DFT results

In2Te3 (indium telluride) (space group P-3m1, trigonal) was studied in r²SCAN+rVV10, where its magnetic moment per formula unit equals 0.00 μB.
Within r2SCAN, Zr3BN5 (space group P-62m, hexagonal) is found to have a net magnetic moment of 0.00 μB per formula unit.
LiCN (space group R3m) was studied in r2SCAN, where its net moment per formula unit equals 0.00 μB.
Within r2SCAN, MnGaSn (space group P4/nmm) is found to have a magnetic moment of 0.00 μB/formula unit.
D03 Mn3Ga (space group Fm-3m, cubic) was studied in r²SCAN-L (remark: not the ground state), where its magnetic moment per formula unit equals 6.10 μB.
Within r2SCAN, Sc3InO6 (scandium indium oxide) (space group R-3, rhombohedral) is found to have a net magnetic moment of 0.00 μB/formula unit.
Li2IrBr6 (space group P-31m) was studied in rVV10 (remark: another spin order may be lower), where its total magnetization per formula unit equals 0.68 Bohr magnetons.
Within PBE+U, Rb2Ti3CrO9 (rubidium titanium chromium oxide) (space group C2/m, monoclinic) is found to have a magnetic moment of 0.00 μB per formula unit.
Within r2SCAN, CuZnVO4 (copper zinc vanadium oxide) (space group P4122, tetragonal) (remark: another spin order may be lower) is found to have a total magnetic moment of 1.04 μB per formula unit.
Within r²SCAN+rVV10, RhTaMoO7 (rhodium tantalum molybdenum oxide) (space group P21, monoclinic) is found to have a magnetic moment of 0.00 μB/formula unit.
Within HSE06, Li2HfN2 (space group P-3m1) is found to have a magnetic moment per formula unit of 0.00 μB.
Within r2SCAN, NaLiBa2H6 (sodium lithium barium hydride) (space group Fm-3m, cubic) is found to have a magnetic moment per formula unit of 0.00 μB.